Computed values

| crystal | symmetry | system | method | remark | result |
|---|---|---|---|---|---|
| MnNbTe5 | Cmcm | - | r2SCAN+rVV10 | - | nearest neighbours (Mn–Te) 2.67 Å; nearest neighbours (Nb–Te) 2.83 Å |
| Ta5Se2 | I4/mmm | - | r2SCAN+D4 | - | calculated band gap 0.0 eV |
| tetragonal RbI2 | I4/mmm, No. 139 | - | HSE06 | - | calculated least direct gap 2.12 eV; calculated band gap with spin-orbit coupling 1.91 eV; calculated least direct gap with spin-orbit coupling 1.94 eV |
| trigonal TiTeS | P3m1, No. 156 | - | r2SCAN+rVV10 | - | calculated band gap 0.0 eV |
| film of rhombohedral Ba2BiSbO6(10-14) on cubic BeSe(110) | - | - | r2SCAN+rVV10 | - | work of separation 1.40 J/m²; shortest distance across 1.53 Å; interface dipole -1.35 eV |
| triclinic LiMnCl4 | P-1, No. 2 | - | r2SCAN+U+rVV10 shifted to the HSE06 gap | - | calculated onset above band gap 0.08 eV; onset of direct absorption at 10 per μm 2.84 eV; direct absorption at 589 nm 0.00 per μm; efficiency of an ideal solar cell 0.5 μm thick by direct absorption 12.6 % |
| a-GaInSnOx (Ga:In:Sn = 48:28:24) | - | - | r2SCAN+rVV10 | a learned potential made the glass | mean Born charge (Ga) 3.00 e; mean Born charge (In) 3.32 e; mean Born charge (O) -2.07 e; mean Born charge (Sn) 4.04 e |
| monoclinic Na4LiOsO6 | C2/m, No. 12 | - | r2SCAN | - | mean Bader charge (Na) 0.87 e; mean Bader charge (Li) 0.91 e; mean Bader charge (Os) 2.75 e; mean Bader charge (O) -1.19 e |
| monoclinic BaAu2SnS2Se2 | C2, No. 5 | on the lattice of BaAg2SnS2Se2 | PET-OMAD-S (machine-learned potential) | - | lowest optical phonon at the zone centre (negative if imaginary) 33.60 cm⁻¹ |
| tetragonal HfMn4Al8 | I4/mmm, No. 139 | - | r2SCAN | - | field gradient Vzz (Hf) 10.9 ×10²¹ V/m²; field gradient's asymmetry (Hf) 0.00; quadrupole coupling size (Hf) 891 MHz; highest NQR line (Hf) 191 MHz; field gradient Vzz (Mn) -5.99 ×10²¹ V/m²; field gradient's asymmetry (Mn) 0.15 |
| monoclinic NbVO4 | P21/c, No. 14 | - | r2SCAN+U | - | energy above hull 7 meV/atom; density 5.24 g/cm³ |
| AuCu3 on a CdSe(10-10) substrate | - | - | r2SCAN with HSE06 band edges | this method failed its lab check | electron barrier 0.09 eV; hole barrier 1.33 eV |